1. rhombohedral Sc2GeTe4 [R-3m], temperature: 300: HSE06+D3 maximum directional lattice thermal conductivity κ_lat at T = 300 K (BTE with HSE06 force constants) 4.05 W m⁻¹ K⁻¹, isotopically pure mean κ_L at 300 K (HSE06, BTE) 3.33 W m⁻¹ K⁻¹, four-phonon scattering fraction for heat-carrying phonons at 300 K (BTE, HSE06) 11.9 %, phonon mean free path at which the normalized cumulative κ_L reaches 0.5 (BTE with HSE06, T = 300 K) 22.9 nm, lattice thermal conductivity along the a axis at 300 K from the Boltzmann transport equation with HSE06 4.05 W m⁻¹ K⁻¹, HSE06 phonon thermal conductivity in the b direction at 300 K from Boltzmann transport theory 4.05 W m⁻¹ K⁻¹